At the r2SCAN level, monoclinic palladium aluminum silicide Pd2AlSi [#4] shows a volumetric mass density of 7.90 g/cm³, an energy above the convex hull of competing phases of 57 meV/atom, a cohesive energy of 4.78 eV/atom and a Fermi-level density of states of 0.33 per eV per atom.

According to r2SCAN with HSE06 band edges, a V_Os center in marcasite-type osmium ditelluride (remark: further charges may be stable) has an acceptor ionization energy (0/-) of 0.49 eV, a (0/-) level's depth below the conduction band minimum of 0.64 eV, a (-/2-) level relative to the valence band maximum of 0.69 eV and a (-/2-) level's depth below the conduction band minimum of 0.43 eV.

According to r2SCAN+U+rVV10, monoclinic Ag3MoBr2Cl6 [#12] has an avg. Bader vol. (Ag) of 18.1 Å3, an avg. Bader vol. (Mo) of 13.6 Å3, an avg. Bader vol. (Br) of 31.2 Å3 and an avg. Bader vol. (Cl) of 26.5 Å3.

According to r2SCAN+U, trigonal rubidium thallium neptunium fluoride RbTlNpF6 [#163] has a ΔEf of -3.3 eV/atom.

At the r2SCAN level, a Ga_Al center in monoclinic indium aluminum arsenide In5AlAs6 [#5] (sublattice concentration 1/4) shows a cell parameter a of 6.029 Å, a b-axis length of 18.10 Å, a c lattice constant of 6.032 Å, a ⟨dNN⟩ (dopant site, 4-fold coordination) of 2.483 Å and a volume change per atom of 0.016 %.

According to r2SCAN, ScNi4Sn6 [I-42m] has a wavelength at the reflectance minimum of 400 nm and a reflectance R(λ_dip) of 50 %.

At the r2SCAN+rVV10 level, hexagonal LaCu2 (0001) deposited on cubic Pd (111) shows a work per unit area to separate the interface into two free surfaces of 3.83 J m-2, a shortest interatomic distance across the interface of 2.50 Å and a contact potential difference Φ(LaCu2) − Φ(Pd) of -2.51 eV.

At the r2SCAN level, tetragonal lanthanum copper oxide LaCuO3 [#127] shows a dNN(Cu–O) of 1.93 Å and a dNN(La–O) of 2.56 Å.

At the r2SCAN+U level, monoclinic sodium nickel palladium oxide Na4NiPd3O8 [#12] shows a TMF of 6.5 K and a paramagnetic Curie–Weiss temperature of -8.1 K.

According to PBEsol+SOC, tetragonal Mo-Ru-Al compound MoRu3Al2 [#123] has a calculated electronic band gap of 0.0 eV.

At the r2SCAN0 level, cubic BaZrO3 [Pm-3m] shows a cell parameter a of 4.184 Å. Experimentally, it has a = 4.192 Å (cubic perovskite).

According to r2SCAN+rVV10, monoclinic thallium strontium zinc bromide TlSrZnBr5 [#15] has a Tl 6s electron count per atom (filled states) of 2.0, a thallium 6s band centre (filled states only, valence band top at zero) of -3.03 eV, a Tl 6p electron count per atom (filled states) of 0.8, a Zn 3d electron count per atom (filled states) of 10, a zinc 3d band centre (filled states only, valence band top at zero) of -5.45 eV and a Br 4p electron count per atom (filled states) of 5.6.

According to HSE12, the (010) orthorhombic potassium sodium phosphide KNa2P surface [#59] (9.6-Å-thick slab) has a conduction band minimum below the vacuum level of 1.8 eV.

At the r2SCAN+rVV10 with HSE06 band edges level, tetragonal AlInP2 (112) [zincblende (110)] grown on cubic La2O3 (110) shows a valence band offset ΔEv (positive if lower in La2O3) of 2.20 eV and a conduction band offset ΔEc (positive if lower in La2O3) of -0.53 eV.

According to HSE06, the (10-2) surface of C14H20CuN4O12Zn [P-1] (ending in half a plane of H4O2 over HO, from the bulk band edges) has a conduction band minimum below the vacuum level of 3.4 eV.

According to r2SCAN+U+rVV10, triclinic potassium iron tin chloride K2FeSnCl6 [#2] has a modulus of the Fe atomic spin moment with SO coupling of 3.58 μB.

At the r2SCAN+SOC level, trigonal chromium chloride CrCl6 [#162] shows a calculated electronic band gap of 0.0 eV.

At the r2SCAN + SOC level, p-type transport in monoclinic Al(TeO3)F [#14] shows a maximum S²σ/τ at 300 K of 11 ×10¹⁰ W/(m K² s), a maximum S²σ/τ at 600 K of 25 ×10¹⁰ W/(m K² s) and a maximum S²σ/τ at 900 K of 33 ×10¹⁰ W/(m K² s).

According to r2SCAN+rVV10, GaC4N2H4I3 [P-1] has an electron effective mass for density of states calculations of 10 m_0, a conduction band effective density of states Nc at 300 K of 8.1e+20 per cm³, an energy separation to the next conduction band of 0.00 eV, an effective mass of holes of 2.4 m_0, a mdh* of 4.6 m_0 and an effective density of states at the valence band edge at 300 K of 2.5e+20 per cm³.

According to r2SCAN+rVV10, rhombohedral La8SiSe4S3 [#166] has a bulk elastic modulus of 76 GPa.

At the HSE06 level, S on Cd's site in Cd3SeS2 [Fdd2] (site 16b at 0.01 0.08 0.5) shows a (2+/+) level relative to the valence band maximum of 0.28 eV, a (2+/+) level's depth below the conduction band minimum of 1.61 eV, a (+/0) level relative to the valence band maximum of 0.55 eV, a donor ionization energy (+/0) of 1.35 eV, an acceptor ionization energy (0/-) of 1.61 eV and a (0/-) level's depth below the conduction band minimum of 0.28 eV.

At the r2SCAN+rVV10 level, (Ta2O5)0.415(Al2O3)0.211(GeO2)0.374 glass (remark: a learned potential made the glass) shows a clamped-ion relative permittivity of 3.53 and a total static dielectric constant of 11.8.

According to r2SCAN+rVV10, Ga4Sb3As [I-42m] (at 600 K) has a phonon thermal conductivity along the a axis of 10 W/(m·K), a lattice thermal conductivity along the b axis of 10 W/(m·K) and a κ_lat (c axis) of 8.8 W/(m·K).

According to PBEsol, monoclinic Ga3AlSbN3 [#6] has a lowest optical-branch frequency at the BZ center (negative for an imaginary mode) of 80.18 1/cm.

According to r2SCAN, monoclinic strontium gold silicide Sr2AuSi2 [#12] has a cell volume per atom of 26 Å³ per atom.

According to r2SCAN+rVV10, tetragonal AmAtF [#129] has a hole effective mass in the ab plane of 38 m_0.

At the r2SCAN level, orthorhombic La-Pd-Ga compound LaPdGa [#62] shows a superconducting Tc for a Coulomb pseudopotential of 0.10 of 1.8 K and a superconducting Tc for a Coulomb pseudopotential of 0.16 of 0.74 K.

At the HSE06 level, rhombohedral rubidium dibromoiodide [#166] (uniaxial ε_[0001] = +2.4%, ε⊥ = 0) shows an average nearest-neighbor distance ⟨dNN⟩ of 2.923 Å, a shortest I–X distance (X in the first shell) of 2.712 Å and a longest I–X distance (X = first-shell neighbor) of 2.712 Å.

At the SevenNet-l3i5 (machine-learned potential) level, TaW2Mo [C2/m] shows a ΔEf of -0.1 eV/atom.

At the r2SCAN+rVV10 level, hexagonal Hf-Mo-Ni compound HfMoNi6 [#187] shows a DOS near EF (about ±0.2 eV) of 0.678 states/eV per atom.

According to r2SCAN+rVV10, monolayer MoSSe (S side down) on Zr(0001) (remark: the sheet didn't stay whole) has a work per unit area to rigidly separate the interface of 3.26 J m-2, a vertical distance between the monolayer and the surface of 1.75 Å, a work function Φ of the contact of 4.38 eV and a change in E_vac after adding the 2D layer of -0.130 eV.

According to BLYP, hexagonal molybdenum gallium carbide Mo2GaC [#187] has a ΔEf of 0.0 eV/atom.